Simulation summary

vdW-DF run on fcc Ir finished: unit cell volume (4 atoms) = 60.22 Å³
hybrid DFT (HSE06) run on beta-Y2Si2O7 (space group C2/m, monoclinic) finished: cell volume V = 286.2 Å³, number of atoms in the cell = 22